First-principles data

* LaRhP in I41md, No. 109: r2SCAN volume of the unit cell (Z = 4) 246.3 Å³
* AgAu2 in Cmcm: EAM (force field) volume of the conventional unit cell 201.4 Å³, number of formula units Z 4